Computed values

RbOsNbO6 (space group Cm) by r2SCAN -> me*[010] 5.8 m₀, me*[100] 12 m₀, effective mass of electrons along the ab-plane normal 35 m₀
ZnMn2O4 (zinc manganite) (space group I4_1/a) by r2SCAN+U -> effective mass of electrons in the (001) plane 1.3 m₀, c-axis electron effective mass 1.8 m₀
AgGaTe2 (silver gallium telluride) (space group P2_1/c) by r2SCAN+rVV10 -> electron m* at 5° relative to the a axis 0.091 m₀, electron effective mass along a direction 5° from the reciprocal axis c* 0.11 m₀, me*[010] 0.14 m₀
Tl3Br2Cl (space group Immm) by r2SCAN+rVV10 -> me*[100] 0.33 m₀, c-axis electron effective mass 0.33 m₀, me*[010] 0.35 m₀
K2CaMgSb2 (space group P-4m2) by r2SCAN+rVV10 -> effective mass of electrons in the (001) plane 0.19 m₀, c-axis electron effective mass 0.29 m₀
SrMn2CrF8 (space group Cmmm) by r2SCAN+U -> me*[100] 0.62 m₀, me*[010] 0.64 m₀, c-axis electron effective mass 0.65 m₀
LaHfF7 (space group P2_1) by r2SCAN -> me*[010] 28 m₀
MgTcF6 (space group P-31c) by r2SCAN -> effective mass of electrons in the (001) plane 21 m₀
Tl2NiCl5 (space group P4/mmm) by r2SCAN+U+rVV10 -> effective mass of electrons in the (001) plane 1.6 m₀
YAgMo2O8 (space group C2/m) by r2SCAN -> electron m* at 17° relative to the a axis 1.8 m₀, electron effective mass along a direction 17° from the reciprocal axis c* 2.1 m₀, me*[010] 5.6 m₀
KTa(AsO4)2 (space group C2/m) by r2SCAN -> me*[010] 0.61 m₀, me*[100] 0.89 m₀, effective mass of electrons along the ab-plane normal 14 m₀
PbReO4I (space group Pmn2_1) by r2SCAN -> c-axis electron effective mass 2.5 m₀, me*[100] 2.8 m₀, me*[010] 3.5 m₀
KPmIn2I6 (space group R3) by r2SCAN+rVV10 -> effective mass of electrons in the (001) plane 3.5 m₀, c-axis electron effective mass 1.9 m₀
BaIBr (barium bromoiodide) (space group Pnma) by r2SCAN+rVV10 -> me*[010] 0.51 m₀, me*[100] 0.52 m₀, c-axis electron effective mass 0.60 m₀
CdCo2Br6 (space group C2/m) by r2SCAN+U+rVV10 -> me*[010] 5.5 m₀, conduction-band effective mass along the [101] axis 6.9 m₀, effective electron mass at 13° to the [10−1] direction 12 m₀
KAg3Cl4 (space group I-42m) by r2SCAN+rVV10 -> effective mass of electrons in the (001) plane 0.28 m₀, c-axis electron effective mass 0.52 m₀
KAtBr2 (space group R-3m) by r2SCAN+rVV10 -> effective mass of electrons in the (001) plane 1.7 m₀, c-axis electron effective mass 0.29 m₀
NaPtAtO6 (space group P312) by r2SCAN -> effective mass of electrons in the (001) plane 1.8 m₀, c-axis electron effective mass 0.90 m₀
PbCd2Cl6 (space group P-31m) by r2SCAN+rVV10 -> effective mass of electrons in the (001) plane 1.0 m₀, c-axis electron effective mass 0.54 m₀
Bi2CdHfO6 (space group R3) by r2SCAN -> effective mass of electrons in the (001) plane 0.99 m₀, c-axis electron effective mass 0.64 m₀
Y4Ti2Nb2O15 (space group Imm2) by r2SCAN -> me*[100] 2.7 m₀, me*[010] 4.3 m₀, c-axis electron effective mass 9.1 m₀
Tl4Ce3ScS8 (space group R-3m) by r2SCAN+rVV10 -> effective mass of electrons in the (001) plane 1.3 m₀, c-axis electron effective mass 13 m₀
buetschliite-type K2Mn(SeO3)2 by r2SCAN+U -> effective mass of electrons in the (001) plane 2.0 m₀, c-axis electron effective mass 19 m₀
LiLaTiO4 (space group P4/nmm) by r2SCAN -> effective mass of electrons in the (001) plane 0.62 m₀